Simulation summary

With r2SCAN, we obtain for TlLuP2S6 (space group P2_1) a P 3p orbital occupancy per atom of 2.9, a S 3p orbital occupancy per atom of 4.5 and a centroid of the occupied S 3p PDOS (E_VBM = 0) of -2.54 eV. With r²SCAN+rVV10, we obtain for Sr2AcPaAs4 (space group P2/m) an Ac 6d orbital occupancy per atom of 2.0, an Ac 5f orbital occupancy per atom of 0.4, a centroid of the occupied Ac 5f PDOS (E_VBM = 0) of -2.53 eV, a Pa 6d orbital occupancy per atom of 2.8, a Pa 5f orbital occupancy per atom of 1.6 and a centroid of the occupied Pa 5f PDOS (E_VBM = 0) of -1.01 eV. Calculations on ZnInGa (space group C2/m) with r2SCAN yield a Zn 3d orbital occupancy per atom of 9.9, a zinc 3d band centre (filled states only, Fermi level at zero) of -7.90 eV, an In 5s orbital occupancy per atom of 1.4, an indium 5s band centre (filled states only, Fermi level at zero) of -4.84 eV, an In 5p orbital occupancy per atom of 2.0 and an indium 5p band centre (filled states only, Fermi level at zero) of -3.89 eV. With r2SCAN, we obtain for CrMn2Ru (space group Fm-3m) a Cr 3d orbital occupancy per atom of 4.9, a chromium 3d band centre (filled states only, Fermi level at zero) of -2.50 eV, a Mn 3d orbital occupancy per atom of 5.6, a manganese 3d band centre (filled states only, Fermi level at zero) of -2.74 eV, a Ru 4d orbital occupancy per atom of 7.6 and a ruthenium 4d band centre (filled states only, Fermi level at zero) of -2.28 eV. With r2SCAN, we obtain for Hf4AlC2Sb (space group P-6m2) a Hf 5d orbital occupancy per atom of 3.0, an Al 3p orbital occupancy per atom of 2.2, an aluminum 3p band centre (filled states only, Fermi level at zero) of -2.26 eV, a C 2p orbital occupancy per atom of 3.3, a carbon 2p band centre (filled states only, Fermi level at zero) of -3.73 eV and a Sb 5s orbital occupancy per atom of 1.5. Calculations on Ba2Ge3 (space group Cmcm) with r2SCAN yield a Ba 5p orbital occupancy per atom of 6.0, a barium 5p band centre (filled states only, Fermi level at zero) of -13.91 eV, a Ge 4s orbital occupancy per atom of 1.5, a germanium 4s band centre (filled states only, Fermi level at zero) of -8.44 eV, a Ge 4p orbital occupancy per atom of 3.3 and a germanium 4p band centre (filled states only, Fermi level at zero) of -2.67 eV. Calculations on Tl3Np2VSe6 (space group C2/m) with r²SCAN+rVV10 yield a Tl 6s orbital occupancy per atom of 1.9, a thallium 6s band centre (filled states only, Fermi level at zero) of -5.18 eV, a Tl 6p orbital occupancy per atom of 0.9, a Np 6d orbital occupancy per atom of 2.1, a Np 5f orbital occupancy per atom of 4.1 and a neptunium 5f band centre (filled states only, Fermi level at zero) of -0.92 eV. With r2SCAN, we obtain for SrGe2B2O8 (space group Pnma) a Ge 4s orbital occupancy per atom of 0.5, a centroid of the occupied Ge 4s PDOS (E_VBM = 0) of -7.92 eV, a Ge 4p orbital occupancy per atom of 1.0, a centroid of the occupied Ge 4p PDOS (E_VBM = 0) of -4.55 eV, a B 2p orbital occupancy per atom of 1.0 and a centroid of the occupied B 2p PDOS (E_VBM = 0) of -5.18 eV. With r2SCAN, we obtain for Ag5Ga (space group C2/m) an Ag 4d orbital occupancy per atom of 9.8, a silver 4d band centre (filled states only, Fermi level at zero) of -4.98 eV, a Ga 4s orbital occupancy per atom of 1.5, a gallium 4s band centre (filled states only, Fermi level at zero) of -6.40 eV, a Ga 4p orbital occupancy per atom of 2.6 and a gallium 4p band centre (filled states only, Fermi level at zero) of -3.31 eV. With r²SCAN+rVV10, we obtain for C13H12N2O2 (space group P2_1) a N 2p orbital occupancy per atom of 2.8 and a centroid of the occupied N 2p PDOS (E_VBM = 0) of -6.57 eV. Calculations on Ba6Po5Se (space group C2/m) with r²SCAN+rVV10 yield a Ba 5p orbital occupancy per atom of 6.0, a centroid of the occupied Ba 5p PDOS (E_VBM = 0) of -12.84 eV, a Po 6p orbital occupancy per atom of 5.4, a centroid of the occupied Po 6p PDOS (E_VBM = 0) of -1.01 eV, a Se 4p orbital occupancy per atom of 5.4 and a centroid of the occupied Se 4p PDOS (E_VBM = 0) of -1.48 eV. With r²SCAN+rVV10, we obtain for AlOCl (space group Pca21) an Al 3p orbital occupancy per atom of 0.7, a centroid of the occupied Al 3p PDOS (E_VBM = 0) of -3.98 eV, an O 2p orbital occupancy per atom of 5.2, a centroid of the occupied O 2p PDOS (E_VBM = 0) of -4.45 eV, a Cl 3p orbital occupancy per atom of 5.4 and a centroid of the occupied Cl 3p PDOS (E_VBM = 0) of -1.27 eV. With r2SCAN, we obtain for ZrMn6GaGe5 (space group P-6m2) a Zr 4d orbital occupancy per atom of 3.2, a zirconium 4d band centre (filled states only, Fermi level at zero) of -2.39 eV, a Mn 3d orbital occupancy per atom of 5.9, a manganese 3d band centre (filled states only, Fermi level at zero) of -2.05 eV, a Ga 4s orbital occupancy per atom of 1.2 and a gallium 4s band centre (filled states only, Fermi level at zero) of -7.03 eV. Calculations on Bi3AsO7 (space group C222_1) with r2SCAN yield a Bi 6s orbital occupancy per atom of 1.8, a centroid of the occupied Bi 6s PDOS (E_VBM = 0) of -8.47 eV, a Bi 6p orbital occupancy per atom of 1.3, a centroid of the occupied Bi 6p PDOS (E_VBM = 0) of -4.35 eV, an As 4s orbital occupancy per atom of 0.7 and a centroid of the occupied As 4s PDOS (E_VBM = 0) of -10.21 eV. With r2SCAN, we obtain for trigonal BaSi2 a Ba 5p orbital occupancy per atom of 5.9, a barium 5p band centre (filled states only, Fermi level at zero) of -13.82 eV, a Si 3p orbital occupancy per atom of 3.2 and a silicon 3p band centre (filled states only, Fermi level at zero) of -3.48 eV. Calculations on Sc3RuRh2Ga3 (space group P-62m) with r2SCAN yield a Sc 3d orbital occupancy per atom of 1.8, a scandium 3d band centre (filled states only, Fermi level at zero) of -2.19 eV, a Ru 4d orbital occupancy per atom of 7.5, a ruthenium 4d band centre (filled states only, Fermi level at zero) of -2.19 eV, a Rh 4d orbital occupancy per atom of 8.4 and a rhodium 4d band centre (filled states only, Fermi level at zero) of -2.60 eV. Calculations on HfZrIr4Zn2 (space group P4/mmm) with r2SCAN yield a Hf 5d orbital occupancy per atom of 3.1, a hafnium 5d band centre (filled states only, Fermi level at zero) of -3.82 eV, a Zr 4d orbital occupancy per atom of 3.1, a zirconium 4d band centre (filled states only, Fermi level at zero) of -3.72 eV, an Ir 5d orbital occupancy per atom of 8.1 and an iridium 5d band centre (filled states only, Fermi level at zero) of -3.34 eV. With r²SCAN+rVV10, we obtain for Ba2LaAlTe5 (space group Cmc2_1) a Ba 5p orbital occupancy per atom of 6.0, a centroid of the occupied Ba 5p PDOS (E_VBM = 0) of -12.86 eV, a La 5d orbital occupancy per atom of 1.9, a La 4f orbital occupancy per atom of 0.2, a centroid of the occupied La 4f PDOS (E_VBM = 0) of -0.94 eV and an Al 3p orbital occupancy per atom of 1.9. With r2SCAN, we obtain for La2YFe9 (space group R-3m) a Fe 3d orbital occupancy per atom of 6.7 and an iron 3d band centre (filled states only, Fermi level at zero) of -2.53 eV. With r2SCAN, we obtain for Cs2ZrF6 (space group P-3m1) a Cs 5p orbital occupancy per atom of 5.9, a centroid of the occupied Cs 5p PDOS (E_VBM = 0) of -3.81 eV, a Zr 4d orbital occupancy per atom of 1.5, a centroid of the occupied Zr 4d PDOS (E_VBM = 0) of -1.79 eV, a F 2p orbital occupancy per atom of 5.6 and a centroid of the occupied F 2p PDOS (E_VBM = 0) of -0.78 eV. With r2SCAN, we obtain for K2YNb5O15 (space group Cmmm) an O 2p orbital occupancy per atom of 4.9 and a centroid of the occupied O 2p PDOS (E_VBM = 0) of -2.56 eV. With r²SCAN+U+rVV10, we obtain for InCrF3 (space group P-1) an In 5s orbital occupancy per atom of 1.4, a centroid of the occupied In 5s PDOS (E_VBM = 0) of -3.49 eV, an In 5p orbital occupancy per atom of 0.9, a centroid of the occupied In 5p PDOS (E_VBM = 0) of -3.33 eV, a Cr 3d orbital occupancy per atom of 4.2 and a centroid of the occupied Cr 3d PDOS (E_VBM = 0) of -2.46 eV. With r2SCAN, we obtain for La4InGa3 (space group R-3m) an In 5p orbital occupancy per atom of 1.8, an indium 5p band centre (filled states only, Fermi level at zero) of -1.51 eV, a Ga 4s orbital occupancy per atom of 1.2, a gallium 4s band centre (filled states only, Fermi level at zero) of -5.86 eV, a Ga 4p orbital occupancy per atom of 1.9 and a gallium 4p band centre (filled states only, Fermi level at zero) of -1.40 eV. With r2SCAN, we obtain for PdAu (space group Pmma) a Pd 4d orbital occupancy per atom of 9.4, a palladium 4d band centre (filled states only, Fermi level at zero) of -1.96 eV, an Au 5d orbital occupancy per atom of 9.7 and a gold 5d band centre (filled states only, Fermi level at zero) of -3.87 eV.